DFT results

formula  space group  functional  result
CuFeO5As  Pnnm, no. 58  r2SCAN  density ρ 4.28 g/cm³; energy relative to competing phases -13 meV atom⁻¹; atomisation energy per atom 4.52 eV/atom
AuPb  P21/m  PBEsol  density ρ 14.31 g/cm³; average nearest-neighbour interatomic distance 2.923 angstrom; lattice parameter along the a axis 3.950 angstrom; length of lattice vector b 4.280 angstrom; length of lattice vector c 5.871 angstrom; interaxial angle β in the conventional cell 109.1 deg
Ca2SrF6  I4/mmm, no. 139  r2SCAN  density ρ 3.63 g/cm³; energy relative to competing phases 14 meV atom⁻¹; atomisation energy per atom 5.48 eV/atom
chalcopyrite-ordered GaInAs2  -  r2SCAN+rVV10  density ρ 5.52 g/cm³; energy relative to competing phases 8 meV atom⁻¹; atomisation energy per atom 3.34 eV/atom